compound & symmetry & system & theory & remark & result \\
\hline
MnAu$_{3}$ intermetallic & I4/mmm & (100) face, 8.0 Å film & r2SCAN & doubtful & density of states within about 0.2 eV of the Fermi level 0.415 states/eV per atom \\
BaPtInSn$_{2}$ intermetallic & Imm2 & - & rev-vdW-DF2 & - & density of states within about 0.2 eV of the Fermi level 0.426 states/eV per atom; shear modulus (Hill average) 22.47 GPa; Young's modulus (Hill average) 59.50 GPa; Poisson's ratio (Hill average) 0.324; longitudinal speed of sound in a polycrystal 3.275 km/s; transverse speed of sound in a polycrystal 1.671 km/s \\
CaMgAuSi2 & I-4m2 & - & r²SCAN-L & - & density of states within about 0.2 eV of the Fermi level 0.207 states/eV per atom \\
cobalt platinum silicide Co$_{3}$Pt$_{2}$Si$_{5}$ & C2/m & - & v2-sregTM & - & density of states within about 0.2 eV of the Fermi level 0.423 states/eV per atom \\
Bi1 Cu1 O1 Te1 & P4/nmm & -0.75% uniaxial strain along [100] & PBEsol & - & density of states within about 0.2 eV of the Fermi level 0.101 states/eV per atom; energy relative to the unstrained cell 0.323 meV/atom; uniaxial stress, positive in tension -0.722 GPa \\
ZrPd3 & Pm-3m & - & WC & - & density of states within about 0.2 eV of the Fermi level 0.412 states/eV per atom; mean Fermi velocity 2.565 10⁵ m/s \\
gadolinium silicide Gd$_{3}$Si$_{7}$ & Cmmm & - & r2SCAN & - & density of states within about 0.2 eV of the Fermi level 0.259 states/eV per atom; spin polarisation near the Fermi level -16.95 %; largest spin moment on one atom 7.098 μB \\
potassium magnesium cobalt hydride K$_{2}$MgCoH$_{6}$ & P-3m1 & at 5 GPa & r2SCAN & - & density of states within about 0.2 eV of the Fermi level 0.289 states/eV per atom \\
Fe5Ga2Si & I4/mmm & -1.5% biaxial strain in the (001) plane & PBEsol & - & density of states within about 0.2 eV of the Fermi level 0.710 states/eV per atom; spin polarisation near the Fermi level 48.82 %; largest spin moment on one atom 2.101 μB; magnetocrystalline anisotropy (positive for an easy axis) 0.024 meV/atom; magnetocrystalline anisotropy per volume (positive for an easy axis) 0.351 MJ/m³; orbital moment of the most magnetic element 0.005 μB \\
TiMo$_{4}$Co intermetallic & C2/m & - & r2SCAN & - & density of states within about 0.2 eV of the Fermi level 0.765 states/eV per atom; spin polarisation near the Fermi level 15.86 %; largest spin moment on one atom 1.781 μB \\
Ti6MoCo5 & Immm & (001) surface, 18.8 Å film & BEEF-vdW & - & density of states within about 0.2 eV of the Fermi level 0.777 states/eV per atom; spin polarisation near the Fermi level 13.11 %; largest spin moment on one atom 0.740 μB \\
Ca$_{2}$PtAu intermetallic & P2$_{1}$/m & (010) face, 6.6 Å film & r2SCAN & - & density of states within about 0.2 eV of the Fermi level 0.471 states/eV per atom \\
Sr$_{2}$Pd$_{3}$CuBi$_{4}$ intermetallic & P-4m2 & - & mBEEF & - & density of states within about 0.2 eV of the Fermi level 0.416 states/eV per atom \\
MoCu$_{2}$ intermetallic & Fd-3m & - & r²SCAN-L & - & density of states within about 0.2 eV of the Fermi level 0.876 states/eV per atom \\
β-magnesium silver antimonide & - & - & r²SCAN+rVV10 & - & density of states within about 0.2 eV of the Fermi level 0.108 states/eV per atom \\
Mo$_{2}$Ag$_{2}$Cu intermetallic & I4mm & +0.8% uniaxial strain along [001] & PBEsol & - & density of states within about 0.2 eV of the Fermi level 0.694 states/eV per atom; energy relative to the unstrained cell 0.346 meV/atom; uniaxial stress, positive in tension 0.963 GPa \\
barium magnesium germanide BaMg$_{4}$Ge$_{3}$ & P4/mmm & - & HSE06 & - & density of states within about 0.2 eV of the Fermi level 0.074 states/eV per atom \\
nickel monosilicide & Pmmn & +2.25% shear strain between [001] and [010] & WC & - & density of states within about 0.2 eV of the Fermi level 0.281 states/eV per atom; mean Fermi velocity 5.835 10⁵ m/s; energy relative to the unstrained cell 2.235 meV/atom; shear stress 2.806 GPa \\
Ge3Te4 & R-3m & at 2 GPa & r²SCAN+rVV10 & doubtful & density of states within about 0.2 eV of the Fermi level 0.479 states/eV per atom \\
gold bismuth arsenide AuBiAs & P2$_{1}$3 & (001) face, 13.1 Å film & BLYP & - & density of states within about 0.2 eV of the Fermi level 0.394 states/eV per atom \\
Zr$_{2}$VNi$_{3}$ intermetallic & R-3m & - & MVS & - & density of states within about 0.2 eV of the Fermi level 1.229 states/eV per atom \\
Al2 La6 N1 O1 & Fm-3m & - & PBEsol+D3(BJ) & doubtful & density of states within about 0.2 eV of the Fermi level 0.462 states/eV per atom \\
cerium gallium nitride Ce$_{3}$GaN & Pm-3m & - & r2SCAN & - & density of states within about 0.2 eV of the Fermi level 1.146 states/eV per atom; spin polarisation near the Fermi level 55.99 %; largest spin moment on one atom 0.797 μB \\
As1 In3 N1 Sb1 & P3m1 & +1% uniaxial strain along [1-100] & optB86b-vdW & - & density of states within about 0.2 eV of the Fermi level 0.177 states/eV per atom \\
B2 NiAl & Pm-3m & - & MS-PBEl & - & density of states within about 0.2 eV of the Fermi level 0.414 states/eV per atom; mean Fermi velocity 7.022 10⁵ m/s \\
Zr2BiSb & R3m & -2.25% uniaxial strain along [0001] & r²SCAN-L & - & density of states within about 0.2 eV of the Fermi level 0.318 states/eV per atom; mean Fermi velocity 2.753 10⁵ m/s \\
(11-20) As1 Mn2 Sb1 surface & P-6m2 & 3.7 Å film & PBEsol+SOC & - & density of states within about 0.2 eV of the Fermi level 0.673 states/eV per atom; largest spin moment on one atom 3.434 μB; largest orbital moment on one atom, in size 0.023 μB \\
Sb1 Sc2 Te1 & P4/mmm & - & SCAN+rVV10 & - & density of states within about 0.2 eV of the Fermi level 0.472 states/eV per atom; mean Fermi velocity 5.584 10⁵ m/s; energy relative to the R-3m structure 4.63 meV/atom \\
tantalum niobium germanide Ta$_{2}$NbGe$_{6}$ & C222 & - & r²SCAN+rVV10 & - & density of states within about 0.2 eV of the Fermi level 0.377 states/eV per atom \\
hafnium nickel carbide Hf$_{3}$NiC & Cmcm & - & r2SCAN & - & density of states within about 0.2 eV of the Fermi level 0.607 states/eV per atom; shear modulus (Hill average) 90.36 GPa; Young's modulus (Hill average) 229.6 GPa; Poisson's ratio (Hill average) 0.271; longitudinal speed of sound in a polycrystal 4.782 km/s; transverse speed of sound in a polycrystal 2.682 km/s \\
BaYPt$_{2}$ intermetallic & Amm2 & - & HSE06 & - & density of states within about 0.2 eV of the Fermi level 0.391 states/eV per atom; mean Fermi velocity 5.385 10⁵ m/s \\
TaNbNi & Fmmm & - & LDA & - & density of states within about 0.2 eV of the Fermi level 1.129 states/eV per atom \\